BaInAsTe in P21/c, (102) surface by r2SCAN+rVV10 => surface energy γ 0.38 J/m2
tetragonal Mn5PdPt4 (100) in P4/m by r2SCAN => surface energy γ 2.08 J/m2
Pr5GeSi2 in I4/mcm, (101) surface, ending in half a plane of Pr over Pr and Si by r2SCAN => surface energy γ 1.01 J/m2
orthorhombic Si2(CN2)N2 (110) in Aea2 by r2SCAN+rVV10 (remark: perhaps lowered by a distortion) => surface energy γ 1.57 J/m2
orthorhombic FeAl6 (110) in Cmcm, Al-terminated, with 2 Al beneath by r2SCAN => surface energy γ 1.40 J/m2
hexagonal Lu2IrAl3 (10-10) in P63/mmc by r2SCAN => surface energy γ 1.46 J/m2
InGaTe3 in Cc, (010) surface, 19.2 Å film by r2SCAN+SOC (remark: doubtful: it includes the strain energy of another functional's geometry) => surface energy γ 0.29 J/m2
tetragonal Ga4GeSb2Se (102) in I-42m by r2SCAN+rVV10 => surface energy γ 0.70 J/m2
Cd3SiO5 in P4/nmm, (101) surface by r2SCAN => surface energy γ 0.94 J/m2
tetragonal W4Rh5Zn (101) in P4/mmm, 10.9 Å slab by AM05 (remark: doubtful: it includes the strain energy of another functional's geometry) => surface energy γ 3.33 J/m2
L10 PdAg in P4/mmm, (101) surface by r2SCAN => surface energy γ 1.20 J/m2
monoclinic InCrCl6 (11-2) in C2 by r2SCAN => surface energy γ 0.18 J/m2